According to r2SCAN, Ru-99 Moessbauer spectrometry of TiCoRuGa (No. 216) has a Ru isomer shift relative to Ru metal of -0.28 mm/s and a ruthenium nuclear quadrupole coupling e²Qq of 0.00 mm/s.
According to r2SCAN, Ru-99 Moessbauer spectrometry of Nb2RuTe4 (No. 12) has a Ru isomer shift relative to Ru metal of -0.76 mm/s, a ruthenium nuclear quadrupole coupling e²Qq of 0.51 mm/s, a ruthenium electric field gradient (Vzz) of 6.65 ×10²¹ V/m² and an EFG asymmetry (Ru) of 0.88.
According to r2SCAN+rVV10, Ru-99 Moessbauer spectrometry of Rb2RuCl2F4 (No. 12) has a Ru isomer shift relative to Ru metal of -0.29 mm/s, a ruthenium nuclear quadrupole coupling e²Qq of 1.52 mm/s, a ruthenium electric field gradient (Vzz) of 19.7 ×10²¹ V/m² and an EFG asymmetry (Ru) of 0.10.
At the r2SCAN level, the 99Ru Mössbauer spectrum of CeMgRuRh (Pmmm) shows a Ru isomer shift relative to Ru metal of -0.34 mm/s, a ruthenium nuclear quadrupole coupling e²Qq of -0.89 mm/s, a ruthenium electric field gradient (Vzz) of -11.5 ×10²¹ V/m² and an EFG asymmetry (Ru) of 0.47.
At the r2SCAN+rVV10 level, Ru-99 Moessbauer spectrometry of SrCaRu (No. 12) shows a Ru isomer shift relative to Ru metal of 0.29 mm/s, a ruthenium nuclear quadrupole coupling e²Qq of 0.71 mm/s, a ruthenium electric field gradient (Vzz) of 9.20 ×10²¹ V/m² and an EFG asymmetry (Ru) of 0.24.
At the r2SCAN level, Ru-99 Moessbauer spectrometry of MgRuAl (No. 107) shows a Ru isomer shift relative to Ru metal of -0.43 mm/s, a ruthenium nuclear quadrupole coupling e²Qq of 0.43 mm/s, a ruthenium electric field gradient (Vzz) of 5.54 ×10²¹ V/m² and an EFG asymmetry (Ru) of 0.00.
At the r2SCAN level, Ru-99 Moessbauer spectrometry of MoRu3 (No. 194) shows a Ru isomer shift relative to Ru metal of 0.06 mm/s, a ruthenium nuclear quadrupole coupling e²Qq of -0.15 mm/s, a ruthenium electric field gradient (Vzz) of -1.89 ×10²¹ V/m² and an EFG asymmetry (Ru) of 0.27.